Computed values

compound & symmetry & method & result \\
\hline
BaSc$_{2}$Te$_{4}$ & No. 62 & r2SCAN+rVV10 & volume of the unit cell (Z = 4) 895.2 Å³ \\
Pb23ZnO24 & Amm2 & HSE06+D3 & volume of the unit cell 1824 Å³; number of formula units Z 2; volume per atom 19.00 Å³ \\